Calculated properties

samarium iron aluminum sulfide (Sm$_3$FeAlS$_7$) (P6$_3$)
functional: r²SCAN
modulus of rigidity (G): 31.5 GPa
E: 81.4 GPa
Poisson's coefficient ν: 0.29
ρ: 4.92 g/cm^3
incompressibility K: 65.7 GPa
Ranganathan–Ostoja-Starzewski anisotropy index: 0.12

ZrAuGe2 (I4/mmm)
functional: r²SCAN
modulus of rigidity (G): 53.8 GPa
E: 141 GPa
Poisson's coefficient ν: 0.31
ρ: 9.93 g/cm^3
incompressibility K: 122 GPa
Ranganathan–Ostoja-Starzewski anisotropy index: 0.35

yttrium ruthenium boride (YRu$_3$B$_2$) (P6/mmm)
functional: r2SCAN+rVV10
modulus of rigidity (G): 114 GPa
E: 296 GPa

Hf(Se$_2$O$_5$)(SeO$_4$) (Cc)
functional: r²SCAN
modulus of rigidity (G): 21.5 GPa
E: 56.4 GPa
Poisson's coefficient ν: 0.31
ρ: 4.49 g/cm^3
incompressibility K: 46.7 GPa
Ranganathan–Ostoja-Starzewski anisotropy index: 0.85

BaLaCrO4 (I4mm)
functional: r2SCAN+U
modulus of rigidity (G): 75.7 GPa
E: 193 GPa
Poisson's coefficient ν: 0.28
ρ: 6.59 g/cm^3
incompressibility K: 144 GPa
Ranganathan–Ostoja-Starzewski anisotropy index: 0.11

thorium cadmium carbide (Th$_3$Cd$_2$C) (Cmmm)
functional: r²SCAN
modulus of rigidity (G): 32 GPa
E: 84 GPa

KOsF6 (R-3)
functional: r²SCAN
modulus of rigidity (G): 11.7 GPa
E: 29.6 GPa
Poisson's coefficient ν: 0.26
ρ: 4.87 g/cm^3
incompressibility K: 20.5 GPa
Ranganathan–Ostoja-Starzewski anisotropy index: 0.45

Mg-Ag-Al compound Mg$_2$AgAl$_2$ (C2/m)
functional: r²SCAN
modulus of rigidity (G): 23.7 GPa
E: 63.4 GPa
Poisson's coefficient ν: 0.34
ρ: 3.78 g/cm^3
incompressibility K: 62.6 GPa
Ranganathan–Ostoja-Starzewski anisotropy index: 4.2

Sr-Ag-Zn-Ga compound Sr$_2$Ag$_4$Zn$_3$Ga (P$\bar{4}$m2)
functional: r²SCAN
modulus of rigidity (G): 14.6 GPa
E: 40.5 GPa
Poisson's coefficient ν: 0.39
ρ: 6.66 g/cm^3
incompressibility K: 59.4 GPa
Ranganathan–Ostoja-Starzewski anisotropy index: 2.3

Nb-Mo-Mn compound Nb$_4$MoMn (P4/mmm)
functional: r²SCAN
modulus of rigidity (G): 73.7 GPa
E: 197 GPa
Poisson's coefficient ν: 0.34
ρ: 8.84 g/cm^3
incompressibility K: 205 GPa
Ranganathan–Ostoja-Starzewski anisotropy index: 0.44

hurlbutite (CaBe$_2$(PO$_4$)$_2$)
functional: r²SCAN
modulus of rigidity (G): 55.0 GPa
E: 138 GPa
Poisson's coefficient ν: 0.25
ρ: 2.90 g/cm^3
incompressibility K: 91.5 GPa
Ranganathan–Ostoja-Starzewski anisotropy index: 0.44
observed: density = 2.899 g/cm³ (hurlbutite, single crystal, from X-ray cell)

Mn2VS4 (P-1)
functional: r²SCAN
modulus of rigidity (G): 40.6 GPa
E: 101 GPa
Poisson's coefficient ν: 0.25
ρ: 3.92 g/cm^3
incompressibility K: 62.9 GPa
Ranganathan–Ostoja-Starzewski anisotropy index: 0.66

thallium indium sulfide (TlIn$_3$S$_3$) (Pnnm)
functional: r²SCAN
modulus of rigidity (G): 18 GPa
E: 45 GPa

cesium rhodium copper phosphide (Cs$_2$Rh$_2$Cu$_4$P$_5$) (I4/mmm)
functional: r²SCAN
modulus of rigidity (G): 35 GPa
E: 87 GPa

calcium chromium fluoride (CaCrF$_5$) (C2/c)
functional: r2SCAN+U
modulus of rigidity (G): 35.6 GPa
E: 93.2 GPa
Poisson's coefficient ν: 0.31
ρ: 3.14 g/cm^3
incompressibility K: 80.7 GPa
Ranganathan–Ostoja-Starzewski anisotropy index: 4.9

Heusler Co$_2$VGa
functional: r²SCAN
modulus of rigidity (G): 108 GPa
E: 276 GPa

barium strontium vanadium oxide (Ba$_2$SrV$_2$O$_8$) (R3m)
functional: r²SCAN
modulus of rigidity (G): 31.6 GPa
E: 84.1 GPa
Poisson's coefficient ν: 0.33
ρ: 4.96 g/cm^3
incompressibility K: 80.6 GPa
Ranganathan–Ostoja-Starzewski anisotropy index: 0.32

SiP (C2/m)
functional: r2SCAN+rVV10
modulus of rigidity (G): 25.0 GPa
E: 60.4 GPa
Poisson's coefficient ν: 0.21
ρ: 2.37 g/cm^3
incompressibility K: 21.5 GPa
Ranganathan–Ostoja-Starzewski anisotropy index: 6.6
observed: SiP (Cmc21): density = 2.4 g/cm³ (powder)

Mg-Ni-Cu compound Mg$_4$NiCu (P6$_2$22)
functional: r²SCAN
modulus of rigidity (G): 33 GPa
E: 85 GPa

C$_{22}$H$_{24}$Eu$_2$O$_{16}$ (P$\bar{1}$)
functional: r2SCAN+rVV10
modulus of rigidity (G): 11.8 GPa
E: 31.4 GPa
Poisson's coefficient ν: 0.33
ρ: 2.27 g/cm^3
incompressibility K: 27.6 GPa
Ranganathan–Ostoja-Starzewski anisotropy index: 4.5

Pd2GaAl (P21)
functional: r²SCAN
modulus of rigidity (G): 64.2 GPa
E: 170 GPa
Poisson's coefficient ν: 0.32
ρ: 8.84 g/cm^3
incompressibility K: 159 GPa
Ranganathan–Ostoja-Starzewski anisotropy index: 0.03

Ho-Ir-Ga compound Ho$_2$IrGa$_3$ (Cm)
functional: r²SCAN
modulus of rigidity (G): 47 GPa
E: 122 GPa

strontium lanthanum carbide (SrLaC$_4$) (I4$_1$/amd)
functional: r²SCAN
modulus of rigidity (G): 35 GPa
E: 90 GPa

cubic perovskite TlMnCl$_3$ (Pm$\bar{3}$m)
functional: r2SCAN+U+rVV10
modulus of rigidity (G): 20.4 GPa
E: 52.7 GPa
Poisson's coefficient ν: 0.29
ρ: 4.89 g/cm^3
incompressibility K: 41.5 GPa
Ranganathan–Ostoja-Starzewski anisotropy index: 0.11
observed: TlMnCl3 (phase not stated): density = 4.74 g/cm³ (297 K, immersion in n-dodecane)